Calculated properties

Li3Ba2NbN4 (C2/c), electrons by r2SCAN + spin-orbit coupling => thermopower at 600 K for a doping level of 1e+18 cm⁻³ -749 uV/K, thermopower at 600 K for a doping level of 1e+19 cm⁻³ -551 uV/K, thermopower at 600 K for a doping level of 1e+20 cm⁻³ -353 uV/K, thermopower at 600 K for a doping level of 1e+21 cm⁻³ -159 uV/K
CsYCdSe3 (Cmcm), holes by HSE06 + spin-orbit coupling => thermopower at 600 K for a doping level of 1e+18 cm⁻³ 603 uV/K, thermopower at 600 K for a doping level of 1e+19 cm⁻³ 406 uV/K, thermopower at 600 K for a doping level of 1e+20 cm⁻³ 220 uV/K, thermopower at 600 K for a doping level of 1e+21 cm⁻³ 71 uV/K
Mg6SnO8 (Fm-3m), electrons by r2SCAN + spin-orbit coupling => thermopower at 600 K for a doping level of 1e+18 cm⁻³ -454 uV/K, thermopower at 600 K for a doping level of 1e+19 cm⁻³ -260 uV/K, thermopower at 600 K for a doping level of 1e+20 cm⁻³ -97 uV/K
Zn(NO3)2·2H2O (P2_1/c), electrons by HSE06 + spin-orbit coupling (remark: The electrons are so heavy that they may hop rather than move in bands, which the calculation assumes) => thermopower at 600 K for a doping level of 1e+18 cm⁻³ -802 uV/K, thermopower at 600 K for a doping level of 1e+19 cm⁻³ -603 uV/K, thermopower at 600 K for a doping level of 1e+20 cm⁻³ -405 uV/K, thermopower at 600 K for a doping level of 1e+21 cm⁻³ -204 uV/K
Lu2Si2O7 (P2_1/c), electrons by HSE06 + spin-orbit coupling => thermopower at 600 K for a doping level of 1e+18 cm⁻³ -483 uV/K, thermopower at 600 K for a doping level of 1e+19 cm⁻³ -288 uV/K, thermopower at 600 K for a doping level of 1e+20 cm⁻³ -117 uV/K
ScAs3S6 (P2_1/m), electrons by HSE06 + spin-orbit coupling => thermopower at 600 K for a doping level of 1e+18 cm⁻³ -572 uV/K, thermopower at 600 K for a doping level of 1e+19 cm⁻³ -374 uV/K, thermopower at 600 K for a doping level of 1e+20 cm⁻³ -180 uV/K
strontium niobium oxide Sr4Nb2O9 (P6_3/m), electrons by HSE06 + spin-orbit coupling => thermopower at 600 K for a doping level of 1e+18 cm⁻³ -703 uV/K, thermopower at 600 K for a doping level of 1e+19 cm⁻³ -505 uV/K, thermopower at 600 K for a doping level of 1e+20 cm⁻³ -311 uV/K, thermopower at 600 K for a doping level of 1e+21 cm⁻³ -135 uV/K
BaCu2P4 (Fddd), holes by r2SCAN + spin-orbit coupling (remark: The undoped crystal's own electrons and holes change the coefficient by 10 μV/K or more up to 10²¹ per cm³ at 300 K, up to 10²¹ at 600 K and up to 10²¹ at 900 K, and the second set's often at heavier doping and lower temperature too. Those values, of which some even have their sign reversed, hang on the overlap, and on giving electrons and holes the same relaxation time. r2SCAN can close a real gap. HSE06 gives these bands no gap) => thermopower at 600 K for a doping level of 1e+18 cm⁻³ 1 uV/K, thermopower at 600 K for a doping level of 1e+19 cm⁻³ 1 uV/K, thermopower at 600 K for a doping level of 1e+20 cm⁻³ 5 uV/K, thermopower at 600 K for a doping level of 1e+21 cm⁻³ 29 uV/K